DFT results

| crystal | symmetry | theory | D(E) averaged from about 0.2 eV below to about 0.2 eV above EF [states/eV per atom] |
|---|---|---|---|
| BaAgO2 | Cmmm | SCAN | 0.433 |